DFT results

r²SCAN + SOC run on monoclinic AgRh(SO4)2 (#12), electrons as charge carriers finished: highest power factor over relaxation time (300 K) = 23 ×10¹⁰ W/(m K² s), highest power factor over relaxation time (600 K) = 39 ×10¹⁰ W/(m K² s), highest power factor over relaxation time (900 K) = 44 ×10¹⁰ W/(m K² s)
HSE06 + SOC run on spinel Y2MgS4 (#227), electrons as charge carriers finished: highest power factor over relaxation time (with a coefficient of at least 100 microvolt per K, 600 K) = 7.2 ×10¹⁰ W/(m K² s), highest power factor over relaxation time (with a coefficient of at least 100 microvolt per K, 900 K) = 15 ×10¹⁰ W/(m K² s)
HSE06 + SOC run on monoclinic calcium yttrium bismuth selenide (CaYBiSe4) (#10), electrons as charge carriers finished: highest power factor over relaxation time (300 K) = 8.2 ×10¹⁰ W/(m K² s), highest power factor over relaxation time (600 K) = 19 ×10¹⁰ W/(m K² s), highest power factor over relaxation time (900 K) = 32 ×10¹⁰ W/(m K² s)
HSE06 + SOC run on tetragonal BaAgSF (#129), p-type conduction finished: highest power factor over relaxation time (300 K) = 15 ×10¹⁰ W/(m K² s), highest power factor over relaxation time (600 K) = 27 ×10¹⁰ W/(m K² s), highest power factor over relaxation time (900 K) = 35 ×10¹⁰ W/(m K² s)
r²SCAN + SOC run on orthorhombic CdC2H3PO3·H2O (#31), p-type conduction finished: highest power factor over relaxation time (300 K) = 5.8 ×10¹⁰ W/(m K² s), highest power factor over relaxation time (600 K) = 15 ×10¹⁰ W/(m K² s), highest power factor over relaxation time (900 K) = 20 ×10¹⁰ W/(m K² s)
r²SCAN + SOC run on cubic barium lanthanum gold oxide (Ba2LaAuO6) (#225), electrons as charge carriers finished: highest power factor over relaxation time (300 K) = 35 ×10¹⁰ W/(m K² s), highest power factor over relaxation time (600 K) = 60 ×10¹⁰ W/(m K² s), highest power factor over relaxation time (900 K) = 80 ×10¹⁰ W/(m K² s)
HSE06 + SOC run on Rb2TeSe4 (C2/m), holes finished: highest power factor over relaxation time (300 K) = 21 ×10¹⁰ W/(m K² s), highest power factor over relaxation time (600 K) = 39 ×10¹⁰ W/(m K² s), highest power factor over relaxation time (900 K) = 45 ×10¹⁰ W/(m K² s)
HSE06 + SOC run on triclinic AsOF3 (#1), p-type conduction finished: highest power factor over relaxation time (300 K) = 11 ×10¹⁰ W/(m K² s), highest power factor over relaxation time (600 K) = 17 ×10¹⁰ W/(m K² s), highest power factor over relaxation time (900 K) = 18 ×10¹⁰ W/(m K² s)
r²SCAN + SOC run on Li3Zn2SbO6 (C2/m), electrons finished: highest power factor over relaxation time (300 K) = 2.7 ×10¹⁰ W/(m K² s), highest power factor over relaxation time (600 K) = 7.5 ×10¹⁰ W/(m K² s), highest power factor over relaxation time (900 K) = 13 ×10¹⁰ W/(m K² s)
r²SCAN + SOC run on chalcopyrite ZnGeP2, p-type conduction finished: highest power factor over relaxation time (with a coefficient of at least 100 microvolt per K, 300 K) = 14 ×10¹⁰ W/(m K² s)
HSE06 + SOC run on monoclinic Cu2CdGeTeS3 (#8), p-type conduction finished: highest power factor over relaxation time (300 K) = 15 ×10¹⁰ W/(m K² s), highest power factor over relaxation time (600 K) = 38 ×10¹⁰ W/(m K² s), highest power factor over relaxation time (900 K) = 61 ×10¹⁰ W/(m K² s)
r²SCAN + SOC run on tetragonal MgCdGe2P4 (#82), electrons as charge carriers finished: highest power factor over relaxation time (300 K) = 20 ×10¹⁰ W/(m K² s), highest power factor over relaxation time (600 K) = 62 ×10¹⁰ W/(m K² s), highest power factor over relaxation time (900 K) = 97 ×10¹⁰ W/(m K² s)
HSE06 + SOC run on rhombohedral K2Sn(NH2)6 (#148), electrons as charge carriers finished: highest power factor over relaxation time (300 K) = 2.8 ×10¹⁰ W/(m K² s), highest power factor over relaxation time (600 K) = 7.8 ×10¹⁰ W/(m K² s), highest power factor over relaxation time (900 K) = 14 ×10¹⁰ W/(m K² s)
r²SCAN + SOC run on monoclinic strontium aluminum oxide (SrAl2O4) (#5), electrons as charge carriers finished: highest power factor over relaxation time (300 K) = 2.7 ×10¹⁰ W/(m K² s), highest power factor over relaxation time (600 K) = 7.7 ×10¹⁰ W/(m K² s), highest power factor over relaxation time (900 K) = 14 ×10¹⁰ W/(m K² s)
HSE06 + SOC run on tetragonal calcium gallium aluminum selenide (CaGaAlSe4) (#125), p-type conduction finished: highest power factor over relaxation time (300 K) = 15 ×10¹⁰ W/(m K² s), highest power factor over relaxation time (600 K) = 29 ×10¹⁰ W/(m K² s), highest power factor over relaxation time (900 K) = 42 ×10¹⁰ W/(m K² s)
r²SCAN + SOC run on orthorhombic mercury zinc sulfide (Hg2ZnS3) (#36), electrons as charge carriers (remark: The undoped crystal's own electrons and holes change the coefficient by 10 μV/K or more up to 10¹⁸ per cm³ at 900 K, and the second set's often at heavier doping and lower temperature too. Those values hang on the gap, and on giving electrons and holes the same relaxation time. r2SCAN usually makes a gap too narrow. HSE06 gives these bands a gap of 1.25 eV) finished: highest power factor over relaxation time (300 K) = 1.1 ×10¹⁰ W/(m K² s), highest power factor over relaxation time (600 K) = 3.1 ×10¹⁰ W/(m K² s), highest power factor over relaxation time (900 K) = 5.6 ×10¹⁰ W/(m K² s)